DFT results

We ran r²SCAN with HSE06 band edges on P on As's site in FeAs2 in Pnnm and found that its emission width at 300 K (electron capture at charge +1) is 0.24 eV.